Computed values

Calculations on TaNbAsP in Imm2 with GGA-PBEsol yield a conventional cell volume of 130.3 Å³, a number of formula units Z of 2 and a volume per atom of 16.29 Å³.
Calculations on monoclinic PdGeBi in C2/m, No. 12 with GGA-PBEsol yield a unit cell volume (Z = 4) of 262.1 Å³.
With GGA-PBEsol, we obtain for hexagonal Ni3CoSi2 in P-6m2, No. 187 a volume of the conventional unit cell of 63.33 Å³, a number of formula units Z of 1 and a volume per atom of 10.56 Å³.
Calculations on trigonal RaP2O6 in P-31m, No. 162 with r²SCAN+D4 yield a unit-cell volume of 109.0 Å³ and a number of atoms in the cell of 9.
Calculations on Cd3HgS4 in Pm-3m with GGA-PBEsol yield a unit cell volume (8 atoms) of 158.5 Å³ and a volume per atom of 19.81 Å³.
Calculations on rhombohedral tin (Sn) in R-3m, No. 166 with GGA-PBEsol yield a unit cell volume (hexagonal axes) of 83.54 Å³, a number of atoms in the cell of 3 and a volume per atom of 27.85 Å³.
Calculations on NaN3 in C2/m with WC yield a conventional cell volume of 116.6 Å³ and a number of atoms in the cell of 8.
Calculations on Sc in Im-3m with GGA-PBE yield a unit-cell volume of 49.86 Å³, a number of atoms in the cell of 2 and a volume per atom of 24.93 Å³.
With r²SCAN+rVV10, we obtain for cubic SnIn4Te4 in Pa-3, No. 205 a unit-cell volume of 2438 Å³, a number of formula units Z of 8 and a volume per atom of 33.86 Å³.
Calculations on Ni6CoPt in P-6m2 with MACE-MPA-0 (machine-learned potential) yield a volume of the unit cell (Z = 1) of 93.00 Å³.
With GGA-PBE, we obtain for tetragonal BiPt6Sb in I4mm, No. 107 a unit-cell volume (Z = 2) of 284.5 Å³ and a volume per atom of 17.78 Å³.
Calculations on monoclinic indium niobate with SCAN yield a conventional cell volume of 144.4 Å³, a number of atoms in the cell of 12 and a volume per atom of 12.03 Å³.
Calculations on tetragonal PdK2H5 in P4/mmm, No. 123 with r²SCAN yield a unit cell volume of 125.6 Å³ and a number of formula units Z of 1.
Calculations on trigonal Al6AuNiPt2 in P3m1, No. 156 with r²SCAN yield a volume of the unit cell (Z = 1) of 156.5 Å³.
With r²SCAN+D3(BJ), we obtain for triclinic C8H14O6S2 in P-1, No. 2 a unit cell volume of 269.1 Å³ and a number of formula units Z of 1.
Calculations on rhombohedral Sn2Mo3V3 in R32, No. 155 with r²SCAN yield a unit cell volume (hexagonal axes, 24 atoms) of 376.5 Å³ and a volume per atom of 15.69 Å³.